Computed values

Within r²SCAN+rVV10, Sr5OS4 in I4 (remark: without LO-TO splitting) is found to have a highest optical phonon frequency at Γ of 272 cm^-1. The (110) surface of V4SiSb2 in I4/mcm was studied in GGA-PBEsol, where its specific surface energy equals 1.2 J/m^2. SrSn3S4 in Pm was studied in r²SCAN+rVV10, where its electron density-of-states effective mass equals 0.53 mₑ, its N_c at room temperature equals 9.6e+18 cm^-3, its CB1–CB2 separation equals 0.82 eV, its m_h* equals 0.49 mₑ, its valence band DOS mass equals 0.90 mₑ and its effective valence band density of states (300 K) equals 2.1e+19 cm^-3. NiPdF2 in R-3m was studied in r²SCAN+U+rVV10, where its ε_2 at 0.5 eV excluding the intraband (Drude) term equals 31, its ε_2 at 0.75 eV excluding the intraband (Drude) term equals 22, its ε_2 at 1 eV excluding the intraband (Drude) term equals 7.2, its ε_2 at 1.25 eV excluding the intraband (Drude) term equals 4.7, its ε_2 at 1.5 eV excluding the intraband (Drude) term equals 6.8 and its ε_2 at 2 eV excluding the intraband (Drude) term equals 4.1. Within r²SCAN, Zr4AuC2Sb in P-6m2 is found to have a product of resistivity and electron mean free path along the least favourable axis of 22.0 ×10⁻¹⁶ Ω m². A tin antisite on the zinc site in Zn2SnSiAs4 in I-4 (Wyck. 2a, frac. coords. 0 0 0) was studied in HSE, where its ε(2+/+) − E_v equals 1.27 eV, its E_c − ε(2+/+) equals 0.09 eV, its ε(+/0) − E_v equals 1.32 eV and its E_c − ε(+/0) equals 0.04 eV. Within PET-OMAD-S (machine-learned potential), Sn4CdTe5 in I4 is found to have a lowest Γ-point phonon frequency excluding acoustic modes (imaginary reported as negative) of 20.92 cm^-1. Mn3VSb2(PO4)6 in R3 was studied in r²SCAN+U, where its calculated density equals 3.65 g/cc.